Computed values

crystal	space group	functional	result
spinel CuCr2Se4	-	r²SCAN	magnetic moment 5.19 μB per formula unit
TiTa2Se4	#12	GGA-PBEsol	total magnetic moment 1.07 μB/formula unit